| Compound | Space group | System | Theory | Remark | Result | lab value |
|---|---|---|---|---|---|---|
| HfZr5C6 | C2/m, No. 12 | - | PET-MAD-S 1.6 (machine-learned potential) | - | E_f -1.07 eV/atom | - |
| HfSn | P213, No. 198 | - | r²SCAN | - | plasma frequency ω_p 3.30 eV; square root of the mean-square Fermi velocity 3.24 ×10⁵ m/s; ρ·λ 15.7 ×10⁻¹⁶ Ω m² | - |
| Ta14Al | P42/mnm | - | r²SCAN | - | EFG V_zz (Al) 1.31 ×10²¹ V/m²; EFG asymmetry parameter η at the Al site 0.85; size of the Al NMR quadrupolar coupling C_Q 4.64 MHz; Al NQR frequency ν_NQR (highest line) 1.26 MHz | - |
| NdIrP | I41md, No. 109 | - | r²SCAN | - | unscreened intraband plasma energy 3.46 eV; lowest principal unscreened plasma frequency 3.15 eV; lowest plasmon excitation energy 16.21 eV; absorptance averaged over the solar spectrum in the opaque limit 49 %; T_vis of a 10 nm film 27 %; hyperbolic window width 0.00 eV | - |
| Pd3PtAg2S6 | P-3m1, No. 164 | at 8 GPa | GGA-PBEsol | - | cell volume per atom 16.3 Å^3/atom | - |
| SrF2 (strontium fluoride) | P-62m, No. 189 | - | r²SCAN | without LO-TO splitting | highest Γ-point phonon frequency 392 1/cm | SrF2 (fluorite, Fm-3m): highest zone-centre phonon 383 cm⁻¹ (300 K) |
| CaRh3B2 | P6/mmm | (0001) surface, ending in 3 Rh over CaB2 | r²SCAN | - | E_vac − E_F 4.40 eV | - |
| La3Ni4Sb4 | Immm | - | r²SCAN | - | real permittivity ε′ at 633 nm 2.2; imaginary dielectric function ε_2(633 nm) 13 | - |
| Zr3Ni3PdAs4 | Pm, No. 6 | - | r²SCAN | - | plasma frequency ω_p 1.11 eV; square root of the mean-square Fermi velocity 2.24 ×10⁵ m/s; ρ·λ 95.9 ×10⁻¹⁶ Ω m²; minimum plasma energy ħω_p 0.80 eV; largest principal plasma frequency 1.24 eV; resistivity–mean free path product along the best axis 72.4 ×10⁻¹⁶ Ω m² | - |
| Ag (111)/Nb3B2 (110) interface | - | - | r²SCAN+rVV10 | - | work of interfacial separation 2.87 J m⁻²; shortest interatomic distance across the interface 2.68 Å; contact potential difference Φ(Ag) − Φ(Nb3B2) -0.302 eV | - |
| Hf2Au3Rh | P4mm, No. 99 | - | AM05 | - | mean density of states in a window of roughly ±0.2 eV centred on E_F 0.463 states/eV per atom | - |
| AuAsS | Pca21 | at 600 K | r²SCAN+rVV10 | - | v_median of heat carriers along the axis of largest κ 2.0 km s⁻¹; median τ of heat-carrying phonons along the κ_max direction 20 ps | - |
| C16H20O | P-1, No. 2 | - | r²SCAN+rVV10 | - | effective hole mass along a direction 11° from the a axis 6.7 mₑ; effective hole mass 11° away from the [111] direction 19 mₑ; effective hole mass 12° away from the [01−1] direction 36 mₑ | - |
| Ca2(CN2)F2 | P-3m1, No. 164 | at a temperature of 300 K | r²SCAN | - | phonon thermal conductivity 7.2 W/(m K); isotopically pure lattice thermal conductivity 7.3 W/(m K); lattice contribution to the thermal conductivity with 100 nm grains 6.0 W/(m K); lattice thermal diffusivity 3.2 mm²/s; volumetric specific heat at constant volume 2.23 MJ/(m³ K); specific-heat-weighted anharmonic phonon linewidth in percent of frequency 1.9 | - |
| Pd6InGe | P4/mmm, No. 123 | - | r²SCAN | - | plasma frequency ω_p 3.85 eV; square root of the mean-square Fermi velocity 3.61 ×10⁵ m/s; ρ·λ 13.7 ×10⁻¹⁶ Ω m²; minimum plasma energy ħω_p 3.82 eV; largest principal plasma frequency 3.92 eV; resistivity–mean free path product along the best axis 12.6 ×10⁻¹⁶ Ω m² | - |
| Fe4Pt | I4/m, No. 87 | up-up-down spin configuration | AM05 | - | total magnetic moment per atom 0.43 μB/atom | - |
| amorphous 85.7SnO2-9.7Al2O3-4.6In2O3 (mol%) | - | - | r²SCAN+rVV10 | a learned potential made the glass | average Al Born effective charge Z* 2.97 e; average In Born effective charge Z* 3.42 e; average O Born effective charge Z* -2.04 e; average Sn Born effective charge Z* 4.06 e | - |
| KSbSe2 | P-1, No. 2 | - | r²SCAN0 | - | computed band gap E_g 2.98 eV | - |
| type-II clathrate germanium | - | - | r²SCAN | - | E_f 0.04 eV/atom | - |
| YGaH6 | R-3m, No. 166 | (0001) in-plane biaxial strain of +2%, no out-of-plane cell relaxation | HISS | - | computed band gap E_g 0.00 eV | - |
| CsMg4P3 | P4/mmm, No. 123 | - | GGA-PBEsol | - | electron effective mass m* 0.35 mₑ | - |
| LaTiSn | P4/nmm, No. 129 | - | r²SCAN | - | E_f -0.59 eV/atom | - |
| Ga2AlP2As | P-3m1, No. 164 | at 6 GPa | GFN1-xTB (tight binding) | - | softest optical mode frequency at q = 0 (negative if unstable) 87.89 1/cm | - |
| CaY2Mg | P4mm | - | r²SCAN | - | plasma frequency ω_p 2.40 eV; square root of the mean-square Fermi velocity 2.94 ×10⁵ m/s; ρ·λ 27.1 ×10⁻¹⁶ Ω m²; minimum plasma energy ħω_p 2.13 eV; largest principal plasma frequency 2.53 eV; resistivity–mean free path product along the best axis 25.9 ×10⁻¹⁶ Ω m² | - |
| BaPuBr6 | R-3, No. 148 | - | r²SCAN+rVV10 | - | first-neighbor distance r(Pu–Br) 2.76 Å; first-neighbor distance r(Ba–Br) 3.23 Å | - |
| NbRhAs2 | Pnma | - | r²SCAN | - | Im ε_inter at ħω = 3 eV 18; Im ε_inter at ħω = 5 eV 13 | - |
| CoAsS (cobalt sulfarsenide) | Pmn21, No. 31 | interstitial H atom | r²SCAN with HSE06 band edges | - | charge-state transition level (+1/0) referenced to the VBM 0.80 eV; charge-state transition level (+1/0) under the CBM 0.02 eV | - |
| RbHgSb | P63/mmc | 121Sb Mössbauer spectrum | r²SCAN+rVV10 | - | isomeric shift of Sb referred to InSb 0.10 mm/s; nuclear quadrupole coupling constant of antimony 14.42 mm/s; EFG V_zz (Sb) -32.9 ×10²¹ V/m²; EFG asymmetry parameter η at the Sb site 0.00 | - |
| LiLa2FeO6 | R-3, No. 148 | (11-20) in-plane biaxial strain of -3% | MVS | not the ground state | largest local spin magnetic moment μ_spin 2.657 μB | - |
| V2Rh9Pt | P4/mmm, No. 123 | - | r²SCAN | - | color coordinate L* 90; CIELAB red-green coordinate a* 0.00; CIE b* 1; C* value in CIELAB color space 1 | - |
| ordered GaSbTe2.5Se0.5 | Cm, No. 8 | - | rVV10 | - | E_f -0.20 eV/atom | - |
| In2BAlSb2P2 | P1 | - | r²SCAN+rVV10 | - | reciprocal of the direction-averaged inverse hole effective mass 0.141 mₑ | - |